Simulation summary

[r2SCAN] In2AlN3 (Cmc2_1, no. 36): cell volume = 327.6 Å³, number of formula units Z = 4
[PBE+D3(BJ)] ordered MoSe0.5Te1.5 (P3m1, no. 156): cell volume (6 atoms) = 137.8 Å³
[LDA] NaO3At (R3c): cell volume (hexagonal axes, 30 atoms) = 426.6 Å³
[r2SCAN] IrCoGeO6 (P-31m, no. 162): cell volume = 169.6 Å³, number of atoms in the cell = 18
[Stillinger-Weber (force field)] ordered ZnS0.625Te0.375 (P3m1, no. 156): cell volume = 369.5 Å³, number of atoms in the cell = 16
[PET-OMat-S (machine-learned potential)] Cr3PO7 (R3m, no. 160): cell volume (hexagonal axes, Z = 3) = 396.0 Å³
[r2SCAN] scheelite-type yttrium orthovanadate: cell volume = 283.2 Å³, number of atoms in the cell = 24
[r2SCAN+rVV10] Cs2SnSe3 (C2/m): cell volume (Z = 4) = 943.0 Å³, volume per atom = 39.29 Å³